hexagonal BaPt2Si (No. 194) by HISS => calculated energy band gap 0.0 eV
Mg2Cu7Al12 (P-6) by r²SCAN => calculated energy band gap 0.0 eV
trigonal Mn5MoO13 (No. 147) by r2SCAN+U+rVV10 => calculated energy band gap 2.2 eV
orthorhombic Li2VCl4 (No. 65) by HSE06 => calculated energy band gap 4.5 eV
triclinic Ca4MnN4 (No. 2) by HSE06 => calculated energy band gap 1.4 eV
tetragonal SrAg2F8 (No. 82) by HSE06 => calculated energy band gap 3.8 eV
orthorhombic Hf2V2C3N (No. 47), same cell size and shape as Hf2Ta2C3N by HSE06 => calculated energy band gap 0.0 eV
ScAlO3 perovskite by r2SCANh => calculated energy band gap 6.2 eV
tetragonal B2AsP (No. 115), SL with (m, n) = (3, 3) by HSE06 => calculated energy band gap 1.7 eV
GaHfMoO6 (P42nm) by HSE06 => calculated energy band gap 2.3 eV
rhombohedral Sn7STe6 (No. 166), same cell size and shape as Pb7STe6 by r²SCAN => calculated energy band gap 0.2 eV
Cs2ZnSiO4 (Cmc21) by HSE06 => calculated energy band gap 5.2 eV
triclinic IrSe2 (No. 2) by HSE06 => calculated energy band gap 0.8 eV [observed: IrSe2 (Pnma): optical gap = 1.0 eV (300 K, direct, approximate)]
trigonal In3TiSe3S2 (No. 143) by r2SCAN+rVV10 => calculated energy band gap 0.1 eV
monoclinic Ag4Br2I5Cl (No. 8) by PBEsol+D3(BJ) => calculated energy band gap 0.0 eV
monoclinic BaTiAs2O8 (No. 12) by r²SCAN => calculated energy band gap 3.0 eV